* Mg on amorphous Al2O3: r2SCAN with HSE06 band edges (remark: a learned potential made the glass; doubtful) hole barrier 4.959 eV
* amorphous Ta0.9Ga0.1O2.4 on GaN: r2SCAN with hybrid band edges (remark: a learned potential made the glass) hole barrier 1.17 eV
* ZrGa–InGaAs2(001) interface: r2SCAN with HSE06 band edges (remark: this method failed its lab check) hole barrier 0.43 eV
* a-Al2O3 covered by crystalline AgTi, interfacial oxygen 4.5 nm⁻²: r2SCAN with HSE06 band edges (remark: a learned potential made the glass; doubtful) hole barrier 4.349 eV
* a-Al2O3 covered by La: r2SCAN with HSE06 band edges (remark: a learned potential made the glass; doubtful) hole barrier 4.90 eV
* crystalline WZr on amorphous HfSiO4: r2SCAN with HSE06 band edges (remark: a learned potential made the glass; doubtful) hole barrier 4.775 eV
* 4H-SiC with an a-Y0.8Sc0.2O0.91N0.39 overlayer: r2SCAN with hybrid band edges (remark: a learned potential made the glass) hole barrier 0.574 eV
* a-Al2O3 covered by largely disordered Tl3Zr, interfacial oxygen 7 nm⁻²: r2SCAN with HSE06 band edges (remark: a learned potential made the glass; doubtful) hole barrier 3.766 eV